Simulation summary

Within r2SCAN+rVV10, Tl2PbHfSe4 (C2/c) is found to have a modulus of elasticity in shear of 23.8 GPa, a Young's modulus (Y) of 60.5 GPa, a Poisson ratio of 0.27, a crystal density of 8.24 g/cc, a bulk modulus (K) of 43.9 GPa and a universal anisotropy index A^U of 1.3.

Within r2SCAN+rVV10, apatite-type Ba5Re3O15I is found to have a modulus of elasticity in shear of 27 GPa and a Young's modulus (Y) of 72 GPa.

CaCu3O4 (P4/mmm) was studied in r2SCAN+U+rVV10, where its modulus of elasticity in shear equals 49 GPa and its Young's modulus (Y) equals 128 GPa.

Within r2SCAN+rVV10, Mg3BeSe4 (I-42m) is found to have a modulus of elasticity in shear of 23 GPa and a Young's modulus (Y) of 60 GPa.

BaPdAl3 (Cmcm) was studied in r2SCAN meta-GGA, where its modulus of elasticity in shear equals 35.3 GPa, its Young's modulus (Y) equals 89.7 GPa, its Poisson ratio equals 0.27, its crystal density equals 4.83 g/cc, its bulk modulus (K) equals 65.2 GPa and its universal anisotropy index A^U equals 0.50.

Within r2SCAN meta-GGA, CoIr3 (#25) is found to have a modulus of elasticity in shear of 153 GPa, a Young's modulus (Y) of 396 GPa, a Poisson ratio of 0.30, a crystal density of 19.4 g/cc, a bulk modulus (K) of 325 GPa and a universal anisotropy index A^U of 0.28.

Within r2SCAN+rVV10, La2AsS (#123) is found to have a modulus of elasticity in shear of 45.8 GPa, a Young's modulus (Y) of 115 GPa, a Poisson ratio of 0.26, a crystal density of 5.84 g/cc, a bulk modulus (K) of 79.2 GPa and a universal anisotropy index A^U of 1.3.

MgZr3Zn2 (#123) was studied in r2SCAN meta-GGA, where its modulus of elasticity in shear equals 43.1 GPa, its Young's modulus (Y) equals 112 GPa, its Poisson ratio equals 0.30, its crystal density equals 6.09 g/cc, its bulk modulus (K) equals 95.2 GPa and its universal anisotropy index A^U equals 2.1.